Calculated properties

PBEsol run on VO (vanadium monoxide) in P4/nmm, [100], [001] shear strain component = +0.75% finished: calculated band gap = 0.0 eV
r²SCAN+rVV10 with dielectric-dependent hybrid r²SCAN band edges run on CdSe(100) [F-43m] with a ZnTe(100) [F-43m] overlayer, coincidence cell 3 finished: valence offset (film less substrate) = 0.92 eV [experimental value: the interface of ZnTe with CdSe: valence band offset = 0.7 eV (ZnTe's edge is the higher, derived from conduction offset and gaps)]
r2SCAN run on Ca3TaNb2N6 in C2/m finished: mean Bader charge (Ca) = 1.38 e, mean Bader charge (Ta) = 2.39 e, mean Bader charge (Nb) = 2.11 e, mean Bader charge (N) = -1.79 e
r2SCAN run on Pt-Cu-Ga compound PtCuGa4 in P4/mmm finished: electrons per atom (filled shells, Ga 4p) = 2.1, band centre from the Fermi level (filled shells, Ga 4p) = -3.87 eV
r2SCAN run on TlPrMo2O8 in P4/nnc, (112) surface, ending in O over O and O (remark: 4f levels left out) finished: filled surface states above valence top = 0.25 eV, tensile surface stress averaged over directions = 1.1 N/m
r²SCAN+U run on Na3FeSiO4(CO3) in P2_1/m finished: energy above hull = 0.0 meV/atom, density = 3.07 g/cm³
r²SCAN+rVV10 run on WSeS (tungsten sulfoselenide) in P-3m1 finished: energy above hull = 13 meV/atom, cohesive energy = 5.48 eV/atom, density = 8.44 g/cm³, formation energy with spin-orbit coupling = -0.728 eV/atom
r2SCAN run on Sc-Zr-Sn compound Sc2ZrSn in P4/mmm finished: quadrupole coupling size (Zr) = 23.3 MHz, highest NQR line (Zr) = 6.99 MHz, field gradient Vzz (Sn) = 0.52 ×10²¹ V/m², field gradient's asymmetry (Sn) = 0.00
r²SCAN+U run on scandium vanadium oxide Sc7V9O24 in P1 finished: lowest optical vibration at Γ = 159 cm⁻¹
r2SCAN run on lanthanum platinum germanide LaPtGe3 in I4mm finished: nearest neighbours (Pt–Ge) = 2.47 Å, nearest neighbours (La–Ge) = 3.27 Å
LDA run on CsCN (cesium cyanide) in Pmmn (remark: without LO-TO splitting) finished: top optical phonon = 2117 cm⁻¹
r2SCAN run on bismuth gallium oxide BiGaO3 in Cm (remark: signs depend on the cell's orientation) finished: ions' part of the Pockels coefficient (r62) = 16.1 pm/V, ions' part of the Pockels coefficient (r11) = 12.4 pm/V, ions' part of the Pockels coefficient (r42) = -12.8 pm/V, ions' part of the Pockels coefficient (r21) = 10.9 pm/V, ions' part of the Pockels coefficient (r33) = -1.74 pm/V, ions' part of the Pockels coefficient (r31) = 2.24 pm/V